Computed values

crystal, space group, method, remark, result
C17H11NdO11, "P-1, no. 2", r2SCAN+rVV10, 4f levels left out, χ (monolayer) 2.64 eV; layer thickness d (between outermost atomic centres) 7.99 Å; layer-to-layer distance in the crystal 6.24 Å; closest interlayer contact distance 1.65 Å
TiSnO3, R-3, r2SCAN+rVV10, -, χ (monolayer) 3.27 eV; layer thickness d (between outermost atomic centres) 4.39 Å; monolayer strain on release from the crystal 0.0 %; layer-to-layer distance in the crystal 6.85 Å; closest interlayer contact distance 3.81 Å